{"formula": "Li2InPO2N2", "sg": "Pmn21", "xc": "HSE06 hybrid DFT", "volume [Å^3/atom]": 11.0}
{"formula": "Fr3Mn2Cl8", "sg": "C2/m", "xc": "r2SCAN+U+rVV10", "volume [Å^3/atom]": 33.3}
{"formula": "UMo4C4", "sg": "I4/m", "xc": "HSE06 hybrid DFT", "volume [Å^3/atom]": 11.8}
{"formula": "V2CrMo3Mn6", "sg": "I4mm", "case": "under an applied pressure of 4.5 GPa", "xc": "r2SCAN meta-GGA", "volume [Å^3/atom]": 12.1}
{"formula": "Ba4SbI3", "sg": "P2/c", "xc": "r2SCAN+rVV10", "volume [Å^3/atom]": 42.7}
{"formula": "Ta7W5", "sg": "Cmmm", "xc": "r2SCAN meta-GGA", "volume [Å^3/atom]": 17.1}
{"formula": "MnPdAl2", "sg": "P4/mmm", "xc": "LAK", "remark": "doubtful", "volume [Å^3/atom]": 14.7}
{"formula": "SrSb2SnO6", "sg": "R3", "case": "+1.5% uniaxial strain along [0001]", "xc": "PET-OMAD-S+D3(BJ) (machine-learned potential)", "remark": "doubtful: it relaxed to a cell whose proportions differ from the given one's by over 8%", "volume [Å^3/atom]": 14.9}